Computed values

At the r2SCAN level, RhPt9In2 [P4/mmm] shows a magnetic moment of 0.22 μB per atom.
According to r2SCAN+rVV10, BaAgSb [P63/mmc] has a mean phonon frequency of 92 cm-1, a Debye temperature of the mean phonon frequency of 176 K, a widest phonon gap of 6 cm-1, a zero point energy of 17.0 meV/atom and an isochoric specific heat at 298 K of 0.200 J/(g K).
According to r2SCAN, NaNbB2O6 [Cmc21] has a volume of 16.7 Å³ per atom.
According to r2SCAN, TbCr2Si2 [I4/mmm] has a formation energy of -0.58 eV per atom.
At the r2SCAN level, MnSn4 [Fmmm] shows a magnetic moment of 0.00 μB per atom.
According to r2SCAN, the (101) surface of SrRh2Ga2 [Fddd] has a surface energy of 1.16 J/m².
At the r2SCAN level, YSc2Zr2 [P4/mbm] shows a colour CIELAB (L*) of 80, a colour CIELAB (a*) of 1, a colour CIELAB (b*) of -2 and a colour CIELAB (C*) of 2.
According to HSE06 with spin–orbit coupling, TaIrSi [Pnma] has a undoped conductivity over relaxation time (c, 300 K) of 42 ×10¹⁸ per Ω m s, a undoped conductivity over relaxation time (c, 600 K) of 42 ×10¹⁸ per Ω m s and a undoped conductivity over relaxation time (c, 900 K) of 42 ×10¹⁸ per Ω m s.
At the r2SCAN level, NiZrSe2 [P2/m] shows a sunlight absorbed by an opaque piece of 54 %, a daylight through a 10 nm film of 34 %, a width of hyperbolic range of 0.00 eV and a mean interband ε2 from 800 to 2500 nm of 23.
According to HSE06, BaZnSb2 [Pnma] has a calculated band gap of 0.00 eV.
At the RPA level, CsCl-type ZrIr (single point on the r2SCAN geometry) (remark: from hcp Zr) shows a formation energy of -0.82 eV per atom.
According to r2SCAN+rVV10, SiO2(101) [P41212] covered by Ba5Nb4O15(0001) has a work of separation of 0.401 J/m², a shortest distance across of 2.54 Å and an interface dipole of -2.11 eV.